{"compound": "tetragonal Co2ZnSi(001)", "space_group": "P4/mmm", "method": "r2SCAN", "surface energy [J m-2]": 2.09}